DFT results

Hf2SiAsTe2 [P-4m2], sheet, 2 layers | LDA (remark: doubtful) | cleavage energy: 0.24 J/m²